Calculated properties

Task: estimate the EAM (force field) result for Ta2Co in I4/mcm.
Answer: cell volume 188.8 Å³ and number of atoms in the cell 12

Q: What does DFT (LDA) give for MgCdHg2Se4 in Cm?
A: The unit cell volume is 439.1 Å³ and the number of formula units Z is 2.

Task: estimate the SevenNet-l3i5 (machine-learned potential) result for Li2Au3F6 in C2/m.
Answer: volume of the unit cell (22 atoms) 314.3 Å³

Task: estimate the PET-OMAD-S (machine-learned potential) result for RhCu3 in Cmmm.
Answer: unit cell volume 96.00 Å³, number of atoms in the cell 8 and volume per atom 12.00 Å³